Simulation summary

Compound	Space group	Functional	Remark	Result
PrTl	Pm-3m	r²SCAN	-	conventional cell volume 60.08 Å³; number of formula units Z 1; volume per atom 30.04 Å³
monoclinic LiPO₃	No. 15	HSE06	-	volume of the unit cell 450.4 Å³; number of formula units Z 8
half-Heusler ZrCoAs	-	r²SCAN	-	unit cell volume 195.5 Å³; number of atoms in the cell 12
Cs2AgSbCl6 double perovskite	Fm-3m	LAK	-	cell volume 1257 Å³; number of formula units Z 4
tetragonal TiTaNb₂N₄	No. 123	GGA-PBE	-	unit cell volume (Z = 1) 84.42 Å³
trigonal CdZnSSe	No. 156	vdW-DF	-	cell volume 206.5 Å³; number of atoms in the cell 8
trigonal MgHfTeO₆	No. 163	r²SCAN	-	unit cell volume 214.4 Å³; number of atoms in the cell 18
Zn3Se2Te	P3m1	GGA-PBEsol	-	volume of the unit cell 144.8 Å³; number of formula units Z 1
orthorhombic Ba₂ScAs₂	No. 72	r²SCAN+rVV10	-	conventional cell volume 643.0 Å³; number of formula units Z 4; volume per atom 32.15 Å³
trigonal Hg₆SSe₅	No. 156	GGA-PBE	-	volume of the conventional unit cell 362.7 Å³; number of formula units Z 1
monoclinic Ge(SO₄)₂	No. 12	r²SCAN+rVV10	-	unit-cell volume 270.4 Å³; number of formula units Z 2
K2ReH9	P-62m	revPBE	-	unit-cell volume 480.6 Å³; number of atoms in the cell 36; volume per atom 13.35 Å³
cubic Ti₄Ni₄Si₃Ge	No. 215	MACE-MPA-0+D3(BJ) (machine-learned potential)	-	conventional cell volume 168.8 Å³; number of formula units Z 1
hexagonal CaAgAs	No. 189	r²SCAN	-	volume of the unit cell (Z = 3) 192.4 Å³
monoclinic Sc₃Ag₂Ga₄	No. 12	r²SCAN	-	volume of the conventional unit cell (Z = 2) 328.0 Å³; volume per atom 18.22 Å³
rhombohedral SrY₂P	No. 166	optB88-vdW	-	unit cell volume (hexagonal axes) 393.7 Å³; number of formula units Z 3; volume per atom 32.81 Å³
epsilon-Ag₃Sn	-	PET-OMat-S (machine-learned potential)	-	cell volume 155.7 Å³; number of atoms in the cell 8; volume per atom 19.46 Å³
zinc blende CdTe	-	LDA	-	volume of the unit cell 265.3 Å³; number of atoms in the cell 8
hexagonal LiCa₃Al₆O₁₂	No. 186	r²SCAN	-	cell volume V 753.3 Å³; number of formula units Z 2; volume per atom 17.12 Å³
cubic YOs₂	No. 227	r²SCAN	-	conventional cell volume 429.6 Å³; number of atoms in the cell 24
orthorhombic PtPdSb₄	No. 74	PET-MAD-S 1.6 (machine-learned potential)	doubtful: it relaxed to a cell whose proportions differ from the given one's by over 8%	unit-cell volume 1162 Å³; number of atoms in the cell 48
rhombohedral VW₂N₃	No. 155	HSE12	-	conventional cell volume (hexagonal axes) 169.9 Å³; number of atoms in the cell 18; volume per atom 9.439 Å³
orthorhombic YInO₃	-	r²SCANh	-	unit cell volume (20 atoms) 256.6 Å³
HfZrO4	R-3m	r²SCAN	-	unit cell volume (hexagonal axes, 18 atoms) 196.0 Å³; volume per atom 10.89 Å³